Computed values

r2SCAN run on tetragonal Rh4SrSb2 (P4_2/mnm, no. 136) finished: worst-axis ρ_0λ = 32.8 ×10⁻¹⁶ Ω m²
r2SCAN run on orthorhombic W6V5Ta (Immm, no. 71) finished: worst-axis ρ_0λ = 7.30 ×10⁻¹⁶ Ω m²
r2SCAN run on YSc2Zn9 (R-3m) finished: worst-axis ρ_0λ = 14.7 ×10⁻¹⁶ Ω m²
r2SCAN run on Ti6Mn5Ga (Immm) finished: worst-axis ρ_0λ = 16.2 ×10⁻¹⁶ Ω m², spin polarization of the current = 21 %
r2SCAN run on La6CoRuSn2 (I4/mmm) finished: worst-axis ρ_0λ = 19.5 ×10⁻¹⁶ Ω m²
r2SCAN run on tetragonal GaSc (I4_1/amd, no. 141) finished: worst-axis ρ_0λ = 30.3 ×10⁻¹⁶ Ω m²
r2SCAN run on hexagonal Sn2Al3CoZr3 (P-62m, no. 189) finished: worst-axis ρ_0λ = 29.8 ×10⁻¹⁶ Ω m², spin polarization of the current = -23 %
r2SCAN run on orthorhombic CuPd14As (Amm2, no. 38) finished: worst-axis ρ_0λ = 15.4 ×10⁻¹⁶ Ω m²